First-principles data

Formula  Space group  Method  Result
rock-salt ScN  Fm-3m  DFT (PBE)  cell volume V 92.14 Å³; number of formula units Z 4
trigonal Hf3VP4  P3m1, trigonal  r²SCAN+rVV10  cell volume V 136.7 Å³; number of formula units Z 1
tetragonal Cs2Zn(N3)4  I-42m, tetragonal  DFT (r2SCAN)  cell volume V (30 atoms) 646.2 Å³
Ga5AlP3As3  Pm  DFT (PBEsol)  cell volume V (Z = 1) 256.6 Å³; volume per atom 21.38 Å³
orthorhombic CrOsP  Pnma, orthorhombic  DFT (r2SCAN)  cell volume V 162.8 Å³; number of formula units Z 4; volume per atom 13.57 Å³
tetragonal BaC2  -  DFT (r2SCAN)  cell volume V (Z = 2) 139.2 Å³
orthorhombic CuSbTe  Pmn21, orthorhombic  MACE-MPA-0 (machine-learned potential)  cell volume V (6 atoms) 147.1 Å³
trigonal Ga6SbAs5  P3m1, trigonal  SevenNet-l3i5 (machine-learned potential)  cell volume V (12 atoms) 296.8 Å³
NaBaLaI6  P3  MACE-MPA-0 (machine-learned potential)  cell volume V (Z = 1) 351.3 Å³; volume per atom 39.03 Å³
rhombohedral ordered Hf0.75Zr0.25S2  R-3m, rhombohedral  rev-vdW-DF2  cell volume V (hexagonal axes, 36 atoms) 816.0 Å³
tetragonal Ga4P3As  P-4m2, tetragonal  GFN1-xTB (tight binding)  cell volume V 182.8 Å³; number of formula units Z 1; volume per atom 22.84 Å³
rhombohedral Ag6BiPS6  R3, rhombohedral  PBEsol+D3(BJ)  cell volume V (hexagonal axes) 798.6 Å³; number of atoms in the cell 42